Calculated properties

Formula, Space group, Case, Functional, Result
TaMoRu3Ir3, P-6m2, -, DFT (PBEsol), minimum optical phonon frequency ω_min at the Γ point (imaginary modes negative) 116.2 cm^-1; basal-plane ρe-ph at room temperature 20.79 uOhm cm; c-axis electron-phonon resistivity at room temperature 18.81 uOhm cm; electron-phonon coupling constant λ 0.397; electron mean free path at room temperature 6.388 nm
ZrMoS4, Pm, "biaxially strained by +3% in the (001) plane, cell otherwise fixed", r²SCAN+D3(BJ), minimum optical phonon frequency ω_min at the Γ point (imaginary modes negative) 102.8 cm^-1
Ag2MnSiS3Se, Cm, -, MACE-MPA-0 (machine-learned potential), minimum optical phonon frequency ω_min at the Γ point (imaginary modes negative) 40.73 cm^-1
H4SnNBr3, R3, -, DFT (r2SCAN), minimum optical phonon frequency ω_min at the Γ point (imaginary modes negative) 38.14 cm^-1